DFT results

Crystal, Space group, Functional, Result
triclinic CuNbO3F, P-1, r²SCAN+rVV10, unit-cell volume 136.3 Å³; number of atoms in the cell 12
cubic ZrO2, Fm-3m, GGA-PBE, cell volume V 133.9 Å³; number of atoms in the cell 12
monoclinic Ta2O2(Se2O5)(SeO3)2, Pc, r²SCANh, unit-cell volume (Z = 2) 540.0 Å³
trigonal ordered Hg0.5Zn0.5Se, P3m1, PET-OMat-S (machine-learned potential), volume of the unit cell (4 atoms) 108.4 Å³
Pb2SSe, R-3m, MACE-MPA-0 (machine-learned potential), unit-cell volume (hexagonal axes) 344.6 Å³; number of formula units Z 3
DyGaO3, Pnma, r2SCAN meta-GGA, cell volume (Z = 4) 219.6 Å³; volume per atom 10.98 Å³
tetragonal CrMoO6, P4/mmm, r2SCAN meta-GGA, conventional cell volume 101.8 Å³; number of atoms in the cell 8; volume per atom 12.72 Å³
cubic Ru2TaIn, Fm-3m, r²SCAN+rVV10, unit cell volume (Z = 4) 251.2 Å³
cubic Rb2NaCrBr6, Fm-3m, r²SCAN+U+rVV10, unit cell volume (Z = 4) 1210 Å³
cubic BaPt4Zn, F-43m, GGA-PBEsol, unit cell volume 447.1 Å³; number of formula units Z 4
trigonal Sn3TeSe5, P3m1, r²SCAN+rVV10, volume of the conventional unit cell (Z = 1) 246.1 Å³
cubic Zr3InN, Pm-3m, r2SCAN meta-GGA, cell volume V 91.65 Å³; number of atoms in the cell 5
tetragonal K2IrMoO6, P4/mmm, r2SCAN meta-GGA, volume of the unit cell (Z = 1) 119.6 Å³
tetragonal CsAgBr2Cl, I4/mmm, MACE-MPA-0 (machine-learned potential), unit-cell volume (20 atoms) 675.8 Å³
tetragonal CuRu3, P4/mmm, GGA-PBEsol, volume of the conventional unit cell 51.87 Å³; number of atoms in the cell 4
CuNi3, Pm-3m, DFT-LDA, unit cell volume 40.85 Å³; number of formula units Z 1
trigonal actinium oxide, P-3m1, PET-OMat-S+D3(BJ) (machine-learned potential), volume of the unit cell 86.66 Å³; number of atoms in the cell 5
MoNi, P21/m, r2SCAN meta-GGA, volume of the conventional unit cell (Z = 2) 51.52 Å³
orthorhombic HfNi2Ru4Zn, Amm2, r2SCAN meta-GGA, unit cell volume (16 atoms) 218.5 Å³
cubic Rh3Ge7, Im-3m, r2SCAN meta-GGA, unit cell volume 653.6 Å³; number of atoms in the cell 40
Cu2Co5Ni, P4/mmm, EAM (force field), volume of the conventional unit cell (Z = 1) 90.17 Å³
rocksalt silver chloride, -, revPBE+D3, unit cell volume 166.8 Å³; number of atoms in the cell 8; volume per atom 20.85 Å³
cubic ThRuTe, F-43m, r2SCAN meta-GGA, volume of the unit cell (Z = 4) 298.2 Å³
tetragonal ScNi2Ge2Si, I4/mmm, r2SCAN meta-GGA, conventional cell volume 360.0 Å³; number of atoms in the cell 24
orthorhombic HfSi2O6, C222, GGA-PBEsol, cell volume 304.9 Å³; number of atoms in the cell 18
rhombohedral FrGdSe2, R-3m, r²SCAN+rVV10, cell volume (hexagonal axes) 401.2 Å³; number of atoms in the cell 12
cubic Sr2BiScO6, Fm-3m, r2SCAN meta-GGA, cell volume V 560.0 Å³; number of formula units Z 4
Cu2AuIn, P4/mmm, HISS, volume of the unit cell (Z = 1) 62.15 Å³
Sr2Zn2As3, C2/m, HSE06 hybrid DFT, cell volume (28 atoms) 677.3 Å³; volume per atom 24.19 Å³
Rb2KIrBr6, Fm-3m, MS-PBEl, conventional cell volume (Z = 4) 1474 Å³; volume per atom 36.84 Å³
K4Pb3O8, R-3m, r2SCAN meta-GGA, "volume of the conventional unit cell (hexagonal axes, 45 atoms) 731.2 Å³"
trigonal Nb2W2SSe7, P3m1, PBE+D3(BJ), cell volume 242.0 Å³; number of formula units Z 1